formula; space group; theory; effective mass of electrons [m₀]
C26H38N6Ni; C2/m; r2SCAN+rVV10; 12.00